When CsSi(P₂O₇)F [P2₁, no. 4] is calculated with r2SCAN (remark: signs depend on the cell's orientation), the e14 is -0.01 C/m², the e16 is -0.14 C/m², the e21 is -0.25 C/m², the e22 is -0.07 C/m², the e23 is -0.21 C/m² and the e25 is -0.01 C/m². We ran PBEsol on MgPo [F4̄3m, no. 216] (remark: without LO-TO splitting) and found that its ω_max(Γ) is 220 cm^-1. When the (102) face of ordered CuIn₀.₅Al₀.₅S₂ [I4̄, no. 82] (outermost layer S, subsurface Cu₂InAlS₃, from the bulk band edges) is calculated with r2SCAN, the conduction band minimum below the vacuum level is 4.3 eV. We ran r2SCAN on the 99Ru Mössbauer effect in ScNbCoRu [F4̄3m, no. 216] and found that its δIS (Ru, rel. to Ru metal) is 0.22 mm/s and its nuclear quadrupole coupling constant of ruthenium is 0.00 mm/s.